Computed values

When hafnium disulphide (space group P-3m1) (on the lattice of PtS2) is calculated with HSE06+D3(BJ), the theoretical minimum direct band gap is 1.884 eV.

We ran r²SCAN+rVV10 on K₂Hf(OH)₆ (space group R-3) and found that its energy above the convex hull is 6 meV per atom, its cohesive energy (E_coh) is 4.48 eV atom⁻¹, its crystallographic density Dx is 3.80 g/cm³ and its heat of formation with spin-orbit effects included is -1.836 eV atom⁻¹.